r2SCAN meta-GGA run on orthorhombic In3 Ir1 La1 Mg1 (Pmma) finished: interband contribution to ε2 at 3 eV = 14, interband contribution to ε2 at 5 eV = 6.9
r2SCAN meta-GGA run on tetragonal ordered Sc2Mg0.5Zn2.5 (P4/mmm) finished: interband contribution to ε2 at 0.5 eV = 51, interband contribution to ε2 at 0.75 eV = 31, interband contribution to ε2 at 1 eV = 26, interband contribution to ε2 at 1.25 eV = 22, interband contribution to ε2 at 1.5 eV = 26, interband contribution to ε2 at 2 eV = 18